DFT results

We ran DFT-r2SCAN on CeCr4S8 [R-3m, no. 166] and found that its cell volume V (hexagonal axes, Z = 3) is 788.2 Å³.